formula  symmetry  method  μ_0M_s [T]
trigonal KNaWCl6  P-31c  r2SCAN+U+rVV10  0.092
orthorhombic Na5VCl8  Cmmm  r2SCAN+U+rVV10  0.070